{"compound": "CsInF4·2H2O", "space_group": "C2/c", "method": "r²SCAN", "average Bader charge of Cs [e]": 0.93, "average Bader charge of In [e]": 2.16, "average Bader charge of O [e]": -1.30, "average Bader charge of H [e]": 0.67, "average Bader charge of F [e]": -0.79}
{"compound": "monoclinic Se4TaTi", "space_group": "P2/m", "method": "r2SCAN+rVV10", "ε_2^inter(0.5 eV)": 17, "ε_2^inter(0.75 eV)": 11, "ε_2^inter(1 eV)": 9.8, "ε_2^inter(1.25 eV)": 13, "ε_2^inter(1.5 eV)": 14, "ε_2^inter(2 eV)": 5.4}
{"compound": "orthorhombic Al4BaEuO8", "space_group": "Imm2", "method": "r²SCAN", "E_f [eV/atom]": -3.32}
{"compound": "BaCdV2O7", "space_group": "Pnma", "method": "r²SCAN", "average Bader charge of Ba [e]": 1.70, "average Bader charge of Cd [e]": 1.42, "average Bader charge of V [e]": 2.24, "average Bader charge of O [e]": -1.08}
{"compound": "rhombohedral Mg2RhZn3", "space_group": "R-3m", "method": "r²SCAN", "V_zz(Zn) [×10²¹ V/m²]": -8.82, "EFG asymmetry parameter η at the Zn site": 0.13, "Zn quadrupolar coupling constant C_Q (absolute value) [MHz]": 26.0, "highest zero-field quadrupole resonance frequency of the Zn nuclei [MHz]": 7.78}
{"compound": "Mg2Hg2S3Se", "space_group": "R3m", "system": "-3% biaxial strain in the (11-20) plane", "method": "GGA-PBEsol", "remark": "doubtful: the gap is so narrow that the bands may be crossed or inverted", "theoretical energy gap [eV]": 0.14}
{"compound": "ScF3(110) [Pm-3m] on ZrS3(001) [P21/m]", "method": "r2SCAN+rVV10 with HSE06 band edges", "valence band offset of the film with respect to the substrate [eV]": -6.49, "conduction band offset of the film with respect to the substrate [eV]": 0.33}
{"compound": "tetragonal CuFe2Pt3", "space_group": "P4/mmm", "method": "r²SCAN", "optical absorption per unit volume of a small spherical particle in water between 400 and 700 nm [μm²/μm³]": 12, "optical absorption per unit volume of a small spherical particle in water between 700 and 1350 nm [μm²/μm³]": 4.8}